Compound  Method  Best power factor with electrons, as a mean over directions, by a model fitted to full matrix elements [μW/(cm K²)]
zinc blende gallium(III) nitride  a model fitted to full electron-phonon transport (PBEsol, on bands fitted to HSE06's)  25